Simulation summary

We ran r2SCAN+rVV10 and r2SCAN on tellurium tetrafluoride [P212121] and found that its frequency of the strongest IR mode is 167 1/cm, its intensity of the strongest infrared line is 198 km/mol, its total integrated IR intensity is 1756 km/mol and its highest LO frequency of the IR-active modes is 680 1/cm.
We ran r2SCAN+rVV10 on Cs3ScBi2 [Ibam] and found that its energy above hull (E_hull) is 0.0 meV atom⁻¹, its cohesive energy Ec is 2.62 eV/atom, its theoretical density is 4.91 g/cm³ and its spin-orbit-corrected formation energy per atom is -0.665 eV/atom.
We ran r2SCAN on a (110) slab of CaCuNiO4 [Pnma] and found that its surface energy γ is 1.4 J m⁻².
When LaInOSe2 [P4/nmm] is calculated with HSE06 with spin–orbit coupling, the equilibrium electron-hole pair density of the undoped crystal at 900 K is 6.3e+15 cm⁻³.
We ran r2SCAN+rVV10 on SnGeO2 [Pc] and found that its unit-cell parameter a is 4.892 Å, its length of lattice vector b is 5.460 Å, its c lattice constant is 5.158 Å, its theoretical density is 5.385 g/cm³, its average nearest-neighbor distance ⟨dNN⟩ is 1.961 Å and its interaxial angle β in the conventional cell is 91.49 deg.
When dicobalt boride [P6222] is calculated with r2SCAN, the computed VBM–CBM gap is 0.0 eV. In experiments on Co2B (I4/mcm), the band gap is 0 eV (a metal, no gap).
We ran r2SCAN on diopside (CaMgSi2O6) [C2/c] and found that its phonon free energy at 50 K is 89 meV atom⁻¹, its phonon free energy at 100 K is 89 meV atom⁻¹, its phonon free energy at 200 K is 83 meV atom⁻¹, its phonon free energy at 298 K is 71 meV atom⁻¹, its phonon free energy at 600 K is 4 meV atom⁻¹ and its phonon free energy at 1000 K is -137 meV atom⁻¹.
We ran r2SCAN on La3Ni7Al2 [R-3m] and found that its CIELAB lightness is 79, its a* coordinate in CIELAB color space is 2, its b* value is 2 and its CIELAB chroma C* is 2.